First-principles data

With HSE12, we obtain for InAlAsSb (P4/mmm) a density of states within about 0.2 eV of the Fermi energy of 0.424 states/eV per atom and a ⟨v_F⟩ of 8.795 10⁵ m/s. With DFT-PBEsol, we obtain for NbIr3 (Pm-3m) (+1% uniaxial strain along [111]) a density of states within about 0.2 eV of the Fermi energy of 0.398 states/eV per atom, a ⟨v_F⟩ of 6.062 10⁵ m/s, an E_strained − E_unstrained of 2.878 meV/atom and a uniaxial stress (tension positive) of 6.259 GPa.